{"formula": "Cs₂PbSnBrCl₅", "sg": "No. 123", "xc": "PBEsol", "cell volume [Å³]": 352.3, "number of atoms in the cell": 10, "volume per atom [Å³]": 35.23}
{"formula": "Sn₂ZrSe₆", "sg": "No. 148", "xc": "rVV10", "cell volume (hexagonal axes) [Å³]": 728.7, "number of formula units Z": 3, "volume per atom [Å³]": 26.99}
{"formula": "CuBaF₃", "sg": "No. 221", "xc": "PBE", "cell volume [Å³]": 78.42, "number of atoms in the cell": 5, "volume per atom [Å³]": 15.68}
{"formula": "C₆H₆ClNO", "sg": "No. 4", "xc": "SevenNet-l3i5+D3(BJ) (machine-learned potential)", "remark": "doubtful: it relaxed to a cell whose proportions differ from the given one's by over 8%", "cell volume [Å³]": 301.1, "number of atoms in the cell": 30}
{"formula": "Sr₃AlO₄F", "sg": "No. 140", "xc": "r2SCAN", "cell volume (36 atoms) [Å³]": 508.7}
{"formula": "BiTe2", "sg": "C2/m", "xc": "LDA", "cell volume [Å³]": 388.9, "number of atoms in the cell": 12}
{"formula": "BiZnO₃", "sg": "No. 146", "xc": "r2SCAN", "cell volume (hexagonal axes) [Å³]": 380.4, "number of formula units Z": 6}
{"formula": "CuZn₂O₃", "sg": "No. 156", "xc": "PBE", "cell volume (Z = 1) [Å³]": 73.02}
{"formula": "Co₁₀Pt₂₀BP₄", "sg": "No. 83", "xc": "r2SCAN", "cell volume [Å³]": 493.8, "number of formula units Z": 1}
{"formula": "WNF", "sg": "No. 129", "xc": "r2SCAN", "cell volume [Å³]": 70.74, "number of atoms in the cell": 6}
{"formula": "CsRbSnBr₆", "sg": "No. 216", "xc": "PET-OMat-S (machine-learned potential)", "cell volume (36 atoms) [Å³]": 1389}
{"formula": "Cu₂AgSn", "sg": "No. 225", "xc": "MACE-MPA-0 (machine-learned potential)", "cell volume (Z = 4) [Å³]": 257.4}
{"formula": "HfMoC", "sg": "No. 69", "xc": "r2SCAN", "cell volume [Å³]": 312.0, "number of formula units Z": 8}
{"formula": "Cs₄Mn₃Cl₁₀", "sg": "No. 139", "xc": "r2SCAN+U+rVV10", "cell volume (Z = 2) [Å³]": 965.3}
{"formula": "In5PAs4", "sg": "I-4m2", "xc": "PBEsol", "cell volume (20 atoms) [Å³]": 552.4, "volume per atom [Å³]": 27.62}
{"formula": "CaZnO₂", "sg": "No. 156", "xc": "MACE-MPA-0 (machine-learned potential)", "cell volume (4 atoms) [Å³]": 60.62, "volume per atom [Å³]": 15.15}
{"formula": "ZnCO₃·5H₂O", "sg": "No. 2", "xc": "r2SCAN+rVV10", "cell volume [Å³]": 304.8, "number of formula units Z": 2, "volume per atom [Å³]": 7.620}
{"formula": "ordered PbGe₀.₂₅Sn₀.₇₅", "sg": "No. 215", "xc": "HSE06", "cell volume [Å³]": 293.9, "number of atoms in the cell": 8}
{"formula": "Ti₅Co₆Ni", "sg": "No. 71", "xc": "r2SCAN", "cell volume (24 atoms) [Å³]": 295.3}
{"formula": "V₇Au", "sg": "No. 200", "xc": "r2SCAN", "cell volume [Å³]": 110.2, "number of atoms in the cell": 8}
{"formula": "ZrCoNiZn", "sg": "No. 22", "xc": "r2SCAN", "cell volume [Å³]": 217.8, "number of atoms in the cell": 16, "volume per atom [Å³]": 13.61}
{"formula": "zirconium selenite", "sg": "No. 14", "xc": "r2SCAN", "cell volume [Å³]": 352.4, "number of formula units Z": 2}
{"formula": "Ta₂Ru₃Rh₃", "sg": "No. 6", "xc": "PBEsol", "cell volume [Å³]": 114.2, "number of atoms in the cell": 8}
{"formula": "TaNi3", "sg": "Pm-3n", "xc": "PBEsol", "cell volume [Å³]": 97.11, "number of formula units Z": 2}